Computed values

| compound | space group | case | method | remark | calculated band gap [eV] | experiment |
|---|---|---|---|---|---|---|
| Sr5N2S2 | #12 | - | HSE06 | - | 1.67 | - |
| Ta3CrSe8 | #187 | - | HSE06 | - | 0.00 | - |
| SnCuRh2 | #123 | - | r2SCAN-L | - | 0.00 | - |
| Sm3CeK4S8 | #166 | - | HSE06 | 4f levels left out | 2.82 | - |
| CrInLa3S7 | #1 | - | HSE06 | - | 2.13 | - |
| Mo2TaO8 | #8 | - | r2SCAN+U | - | 1.67 | - |
| Al2Ti2PtRh2 | #160 | 1 + 1 superlattice | MS2 | - | 0.51 | - |
| ordered Si0.5Sn0.5 | #51 | - | sX-LDA | - | 0.00 | - |
| HfLa2Cs2Se6 | #12 | - | HSE06 | - | 2.66 | - |
| Te2O5 | #4 | - | HSE06+D3 | - | 3.40 | - |
| Sr5S4Te | I4/m | - | HSE06 | - | 3.13 | - |
| chalcopyrite GaAgSe2 | - | - | PBE+D3 | - | 0.32 | band gap 1.8 eV (chalcopyrite, 298 K, direct) |